Simulation summary

CaMgP [No. 139]
functional: r²SCAN
electrons outside the atoms per formula unit: 0.53

Y6Rh2N [No. 14]
functional: r²SCAN
electrons outside the atoms per formula unit: 0.43